monoclinic V4C2As3P (space group #6) was studied in rVV10, where its V/N equals 15.0 Å³ per atom.
orthorhombic ZrHf3O8 (space group #65) was studied in SevenNet-0 (machine-learned potential), where its V/N equals 11.0 Å³ per atom.